Calculated properties

Calculations on Sr4Lu6O13 (space group C2/m) with r2SCANh yield a volume of the unit cell of 1316 Å³, a number of formula units Z of 4 and a volume per atom of 14.30 Å³.